First-principles data

PBEsol predicts that Ca₂CoPtN in P4/mmm has a bulk modulus B_0 of 99 GPa.